Ag$_2$CdSnSe$_4$ [Pm, No. 6]
functional: DFT (LDA)
cell volume: 212.9 Å³
number of formula units Z: 1
volume per atom: 26.61 Å³

YSe$_2$ [P4/nmm, No. 129]
functional: DFT-r2SCAN
cell volume: 137.6 Å³
number of formula units Z: 2
volume per atom: 22.94 Å³